compound & space group & method & remark & result \\
\hline
Nb-Ga compound Nb$_{5}$Ga & P2/m & PBEsol & doubtful: it relaxed to a cell whose proportions differ from the given one's by over 8% & unit cell volume 102.2 Å³; number of atoms in the cell 6 \\
rock-salt niobium monocarbide & - & PBE & - & unit cell volume 90.97 Å³; number of atoms in the cell 8 \\
TaRh2 & Cmmm & r2SCAN+SOC & - & unit cell volume (12 atoms) 178.6 Å³ \\
AlB$_{4}$P$_{3}$As$_{2}$ & R3m & PBEsol & - & unit cell volume (hexagonal axes, 30 atoms) 419.1 Å³ \\
Sc-Cu-Sn compound ScCuSn & F$\bar{4}$3m & rSCAN & - & unit cell volume (Z = 4) 237.7 Å³ \\
Fe-Ni-Zn compound Fe$_{2}$Ni$_{3}$Zn & P4/mmm & r²SCAN & - & unit cell volume (Z = 1) 67.92 Å³; volume per atom 11.32 Å³ \\
BaPbAlTaO$_{6}$ & F$\bar{4}$3m & MACE-MPA-0 (machine-learned potential) & - & unit cell volume (Z = 4) 512.2 Å³ \\
scandium vanadium boride ScVB$_{4}$ & P6/mmm & LDA & - & unit cell volume (Z = 1) 50.45 Å³ \\
Rh-Co compound RhCo$_{7}$ & Fmmm & vdW-DF-cx & - & unit cell volume (Z = 4) 352.2 Å³; volume per atom 11.01 Å³ \\
ordered Si$_{0.5}$Ge$_{0.5}$ & P6$_{3}$/mmc & r²SCAN & - & unit cell volume (4 atoms) 71.08 Å³ \\
Ca2Pd5Bi3 & Cmc21 & r2SCAN+rVV10 & - & unit cell volume (Z = 4) 849.2 Å³ \\
Ac4Cu3TeO12 & P-1 & r²SCAN & - & unit cell volume (20 atoms) 263.2 Å³ \\
lithium cadmium antimonide LiCdSb & P6$_{3}$/mmc & r²SCAN & - & unit cell volume (Z = 2) 148.7 Å³ \\
NbO-type molybdenum mononitride & - & r²SCAN & - & unit cell volume 68.83 Å³; number of atoms in the cell 6 \\
K$_{2}$Cd$_{4}$MnO$_{4}$(ClO$_{4}$)(OH)$_{8}$ & P1 & r²SCAN & - & unit cell volume 411.2 Å³; number of atoms in the cell 32 \\
NiSe$_{2}$O$_{7}$ & P$\bar{1}$ & r2SCAN+U+rVV10 & - & unit cell volume (20 atoms) 271.2 Å³ \\
Sb$_{2}$TlO$_{4}$F & C2/m & PBEsol & - & unit cell volume 226.1 Å³; number of atoms in the cell 16 \\
bismuth copper titanium oxide BiCuTiO$_{4}$ & Pmc2$_{1}$ & r2SCAN+rVV10 & - & unit cell volume 196.6 Å³; number of atoms in the cell 14 \\
anatase (titania) & - & PBE & - & unit cell volume (Z = 4) 140.3 Å³; volume per atom 11.70 Å³ \\
barium platinum antimonide BaPt$_{2}$Sb$_{2}$ & C2/m & r²SCAN & - & unit cell volume 487.1 Å³; number of atoms in the cell 20 \\
tantalum niobium vanadium nitride TaNbVN$_{3}$ & P$\bar{6}$ & BEEF-vdW & - & unit cell volume (Z = 1) 65.08 Å³ \\
lithium magnesium tin sulfide Li$_{2}$MgSnS$_{4}$ & P2/m & r²SCAN & - & unit cell volume (8 atoms) 144.4 Å³ \\
aluminum antimonide & F$\bar{4}$3m & PBEsol & - & unit cell volume 233.2 Å³; number of atoms in the cell 8 \\
lead molybdenum oxide Pb$_{2}$MoO$_{4}$ & P$\bar{4}$2$_{1}$c & r2SCAN+U & - & unit cell volume (56 atoms) 962.1 Å³ \\
TlBiPo$_{2}$ & Fd$\bar{3}$m & r2SCAN+rVV10 & - & unit cell volume 2332 Å³; number of formula units Z 16 \\
copper gallium telluride CuGa$_{5}$Te$_{8}$ & P$\bar{4}$2m & r2SCAN+rVV10 & - & unit cell volume 416.1 Å³; number of atoms in the cell 14; volume per atom 29.72 Å³ \\
vanadium niobium molybdenum oxide V$_{2}$NbMoO$_{8}$ & Pm & PET-OMat-S (machine-learned potential) & doubtful: it relaxed to a cell whose proportions differ from the given one's by over 8% & unit cell volume 136.9 Å³; number of atoms in the cell 12; volume per atom 11.41 Å³ \\
Er2RhSi3 & P63/mmc & r2SCAN+rVV10 & - & unit cell volume (24 atoms) 439.7 Å³ \\
scandium molybdenum oxide Sc$_{2}$MoO$_{6}$ & I$\bar{4}$2m & rMS-RPBEl & - & unit cell volume 227.0 Å³; number of atoms in the cell 18 \\
tantalum niobium sulfide TaNbS$_{4}$ & P$\bar{6}$m2 & r2SCAN+rVV10 & - & unit cell volume 118.7 Å³; number of formula units Z 1 \\
Li$_{2}$MgGeTe$_{4}$ & I$\bar{4}$ & PBEsol & - & unit cell volume (16 atoms) 491.6 Å³; volume per atom 30.72 Å³ \\
pyrite-type lead(IV) oxide & - & MACE-MPA-0 (machine-learned potential) & - & unit cell volume (Z = 4) 163.0 Å³ \\